DFT results

Formula  Symmetry  System  Method  Donor ionization energy [eV]  Distance of the deepest charge transition level from the closer band edge [eV]
ordered Mg0.5Hg0.5Se0.5S0.5  R3m, #160  Hg self-interstitial (Hg(i))  r2SCAN+rVV10, against HSE06's band edges  0.18  0.18